compound & symmetry & theory & result \\
\hline
Sc2W3Ge4 & P21/c & r2SCAN & minimum tungsten–germanium bond distance d_min 2.54 Å; minimum scandium–germanium bond distance d_min 2.73 Å \\
yttrium sulfide Y7S8 & Fm-3m & r2SCAN & minimum yttrium–sulfur bond distance d_min 2.75 Å \\
CrGeNO & Pmc2_1 & r2SCAN & minimum germanium–nitrogen bond distance d_min 1.82 Å; minimum germanium–oxygen bond distance d_min 1.86 Å; minimum chromium–oxygen bond distance d_min 2.07 Å \\
NaNdFeWO6 & P21 & r2SCAN+U & minimum tungsten–oxygen bond distance d_min 1.82 Å; minimum iron–oxygen bond distance d_min 2.04 Å; minimum sodium–oxygen bond distance d_min 2.35 Å; minimum neodymium–oxygen bond distance d_min 2.37 Å \\
Fe-Rh-Pt compound Fe5RhPt4 & Pmmm & r2SCAN & minimum iron–rhodium bond distance d_min 2.62 Å; minimum iron–platinum bond distance d_min 2.65 Å \\
Ti3PdPtIn3 & P-6 & r2SCAN & minimum titanium–platinum bond distance d_min 2.70 Å; minimum titanium–palladium bond distance d_min 2.74 Å; minimum palladium–indium bond distance d_min 2.86 Å \\
Hf-Ti-W compound HfTiW & Imma & r2SCAN & W–W nearest-neighbor distance 2.61 Å; minimum titanium–tungsten bond distance d_min 2.68 Å; minimum hafnium–titanium bond distance d_min 3.10 Å \\
ordered Cd0.5Zn0.5Te0.5Se0.5 & R3m & r2SCAN+rVV10 & minimum zinc–selenium bond distance d_min 2.56 Å; minimum cadmium–selenium bond distance d_min 2.62 Å; minimum zinc–tellurium bond distance d_min 2.62 Å \\
Sc-Ag-Zn-Ga compound Sc4Ag2ZnGa & R-3m & r2SCAN & minimum scandium–silver bond distance d_min 2.88 Å; minimum scandium–gallium bond distance d_min 2.93 Å; minimum scandium–zinc bond distance d_min 2.93 Å \\
Ni-Cu-Zn compound NiCuZn2 & Cmmm & r2SCAN & minimum copper–zinc bond distance d_min 2.52 Å; minimum nickel–zinc bond distance d_min 2.52 Å \\
Cu-Au-Zn compound Cu4Au4Zn3 & Immm & r2SCAN & Cu–Cu nearest-neighbor distance 2.52 Å; minimum copper–zinc bond distance d_min 2.56 Å; minimum gold–zinc bond distance d_min 2.70 Å; minimum copper–gold bond distance d_min 2.70 Å \\
europium zinc hydride EuZnH4 & Pnma & r2SCAN & minimum zinc–hydrogen bond distance d_min 1.61 Å; minimum europium–hydrogen bond distance d_min 2.38 Å \\
yttrium bismuth antimonide Y6BiSb5 & C2/m & r2SCAN+rVV10 & minimum yttrium–antimony bond distance d_min 3.08 Å; minimum yttrium–bismuth bond distance d_min 3.13 Å \\
GdAs (gadolinium monoarsenide) & Fm-3m & r2SCAN+rVV10 & minimum gadolinium–arsenic bond distance d_min 2.93 Å \\
Au3Br4ClCs8 & R-3m & r2SCAN+rVV10 & minimum cesium–chlorine bond distance d_min 3.52 Å; minimum cesium–gold bond distance d_min 3.57 Å; minimum cesium–bromine bond distance d_min 3.58 Å \\
palladium vanadium telluride PdV2Te6 & C2/m & r2SCAN+rVV10 & minimum vanadium–tellurium bond distance d_min 2.64 Å; minimum palladium–tellurium bond distance d_min 2.69 Å \\
Rb3S4Sb & Pnma & r2SCAN+rVV10 & minimum antimony–sulfur bond distance d_min 2.33 Å; minimum rubidium–sulfur bond distance d_min 3.21 Å \\
GaO (gallium(II) oxide) & P4_12_12 & r2SCAN & minimum gallium–oxygen bond distance d_min 1.86 Å \\
lanthanum copper selenide LaCuSe2 & P2/m & r2SCAN+rVV10 & minimum copper–selenium bond distance d_min 2.45 Å; minimum lanthanum–selenium bond distance d_min 2.98 Å \\
lanthanum iridium telluride La3IrTe2 & Fddd & r2SCAN+rVV10 & minimum lanthanum–iridium bond distance d_min 2.79 Å; minimum lanthanum–tellurium bond distance d_min 3.24 Å \\
BaNiSi3 & I4mm & r2SCAN & minimum nickel–silicon bond distance d_min 2.36 Å; Si–Si nearest-neighbor distance 2.59 Å; minimum barium–silicon bond distance d_min 3.21 Å \\
Sr-Mg-Zn-In compound SrMgZn2In2 & P-3m1 & r2SCAN & minimum zinc–indium bond distance d_min 2.68 Å; minimum magnesium–zinc bond distance d_min 3.09 Å; minimum strontium–indium bond distance d_min 3.47 Å \\
Ca2YAgSe4 & P2/m & r2SCAN+rVV10 & minimum yttrium–selenium bond distance d_min 2.86 Å; minimum silver–selenium bond distance d_min 2.90 Å; minimum calcium–selenium bond distance d_min 2.90 Å \\
Zr-Mn-Ni compound Zr2MnNi3 & P6_3/mmc & r2SCAN & Ni–Ni nearest-neighbor distance 2.46 Å; minimum manganese–nickel bond distance d_min 2.48 Å; minimum zirconium–nickel bond distance d_min 2.87 Å \\